Simulation summary

We ran HSE on Bi on the Sb site in Sr2ScSbO6 (#12) (1 in 4) and found that its theoretical widest gap in the density of states around EF is 4.200 eV and its theoretical HOMO-LUMO gap is 4.200 eV. We ran r2SCAN with HSE06 band edges on interstitial H in Ca3Ga2N4 (C2/c) and found that its trap level Et − Ev (+/-) is 1.98 eV and its trap depth Ec − Et (+/-) is 1.20 eV. When a self-trapped electron in Ge3O4 (#135) is calculated with r²SCAN, the polaron binding energy is 0.01 eV, the level position below the CBM is 1.60 eV and the energy cost of the lattice distortion is 1.59 eV. When the niobium gold carbide Nb2AuC (#166) is calculated with r²SCAN, the principal EFG component Vzz at the Nb site is 3.57 ×10²¹ V/m², the EFG asymmetry (Nb) is 0.00, the unsigned quadrupole coupling constant (QCC) of Nb is 27.7 MHz and the highest pure quadrupole resonance frequency of niobium is 4.61 MHz. We ran r²SCAN on the (20-1) surface of Ba2RuF8 (C2/m) (ending in F over F and Ba) and found that its out-of-plane displacement of outer fluorine atoms (positive away from the slab centre) is 0.07 Å. When the lanthanum copper oxide La2Cu2O5 (#12) is calculated with r2SCAN and HSE06, the band center of the strongest IR absorption is 282 cm-1, the IR intensity of the most intense mode is 1254 km/mol, the total infrared intensity is 6615 km/mol and the largest ωLO among the polar modes is 689 cm-1. We ran r²SCAN on MoSi2P4 (#160) and found that its volumetric mass density is 3.43 g/cm³, its signed distance to the hull of all other phases (positive above) is -15 meV atom⁻¹ and its E_coh per atom is 4.43 eV atom⁻¹. When AuIn2/aluminum nitride (000-1) is calculated with r²SCAN, the areal energy density of the interface is 2.12 J/m².